At the HSE level, AsGaO2S (#99) shows a conventional cell volume of 70.59 Å³, a number of atoms in the cell of 5 and a volume per atom of 14.12 Å³.